Computed values

1. tetragonal HfTaSe [P4/nmm, no. 129]: r2SCAN+rVV10 volume of the unit cell 119.3 Å³, number of atoms in the cell 6